Computed values

formula & space group & theory & result \\
\hline
Cr$_5$Ga$_2$B$_3$ & R$\bar{3}$m & GGA-PBE & volume of the conventional unit cell (hexagonal axes) 330.0 Å³; number of formula units Z 3 \\
Y$_3$CoGa & C2/m & r2SCAN meta-GGA & volume of the conventional unit cell (20 atoms) 484.8 Å³ \\
WMn$_4$Al$_3$ & P4/mmm & r2SCAN meta-GGA & volume of the conventional unit cell 105.8 Å³; number of formula units Z 1; volume per atom 13.22 Å³ \\
TiCu2Al3 & Pm & optPBE-vdW & volume of the conventional unit cell (6 atoms) 88.29 Å³; volume per atom 14.71 Å³ \\